Na2CeAcTe4 (P2/m) was studied in r2SCAN+rVV10, where its energy above hull equals 4 meV/atom, its cohesive energy equals 4.16 eV/atom, its density equals 5.49 g/cm³ and its formation energy with spin-orbit coupling equals -1.598 eV/atom.
MnSe₄Zn₃ (I-42m, #121) (at 300 kelvin) was studied in DFT (r2SCAN), where its frequency below which heat is carried (50%) equals 38 cm-1 and its frequency below which heat is carried (90%) equals 97 cm-1.
indium vanadate (Cmcm, #63) (at 300 kelvin) was studied in DFT (r2SCAN), where its cubic forces at classical thermal displacements percent of harmonic equals 14, its four phonon percent of heat carrying phonons scattering equals 7 and its tunnelling percent of conductivity equals 2.
Within DFT (r2SCAN), AlCuNi₂ (P4/mmm, #123) is found to have a superconducting temperature at other mu star (0.10) of 0.00 K and a superconducting temperature at other mu star (0.16) of 0.00 K.
Within DFT (r2SCAN), Np₂O₇Tl₂ (C2/m, #12) is found to have a net moment of 0.00 μB/atom.
Within r2SCAN and HSE06, Ca₂CuF₆ (Cmce, #64) is found to have a static permittivity of 6.8.
Within DFT (r2SCAN), Ag₂Ca₃Pd (Cmmm, #65) is found to have a states at the Fermi level per eV per atom of its element (Ca 3d) of 0.61, a states at the Fermi level per eV per atom of its element (Pd 4d) of 0.078 and a states at the Fermi level per eV per atom of its element (Ag 4d) of 0.024.
Within N12, Ti3Ir2NiIn2Si (Ama2) (remark: doubtful: it includes the strain energy of another functional's geometry) is found to have an energy of formation of -0.65 eV/atom.